Simulation summary

We ran GAM on ZrPd3B in No. 221 and found that its lowest optical phonon frequency at Γ (imaginary shown as negative) is 40.80 cm⁻¹.

We ran HSE on Nb2Pb in No. 139 and found that its lowest optical phonon frequency at Γ (imaginary shown as negative) is 139.6 cm⁻¹.

We ran GGA-PBEsol on MgTaIr2 in No. 225 and found that its lowest optical phonon frequency at Γ (imaginary shown as negative) is 105.3 cm⁻¹.

When LiIrTe2 in No. 164 (sheared by +2.25% between the [11-20] and [1-100] axes) is calculated with r²SCAN, the lowest optical phonon frequency at Γ (imaginary shown as negative) is 144.8 cm⁻¹.

When ScZrRuRh in No. 216 is calculated with HSE, the lowest optical phonon frequency at Γ (imaginary shown as negative) is 177.6 cm⁻¹.

When BeLi2SiTe4 in I-4 is calculated with PET-OMat-S (machine-learned potential), the lowest optical phonon frequency at Γ (imaginary shown as negative) is 51.03 cm⁻¹, the average lattice thermal conductivity at 300 K is 4.902 W/(m K), the lattice thermal conductivity perpendicular to the c axis at 300 K is 4.590 W/(m K), the c-axis lattice thermal conductivity at 300 K is 5.524 W/(m K) and the direction-averaged lattice contribution to the thermal conductivity at 300 K with every element isotopically pure is 5.038 W/(m K).

We ran GGA-PBEsol on TiCu2Al in Fm-3m (-1% biaxial strain in the (110) plane) and found that its lowest optical phonon frequency at Γ (imaginary shown as negative) is 140.9 cm⁻¹.

We ran r²SCAN on ZrAuAl in No. 194 (uniaxial [11-20] strain of +1.5%) and found that its lowest optical phonon frequency at Γ (imaginary shown as negative) is -94.39 cm⁻¹.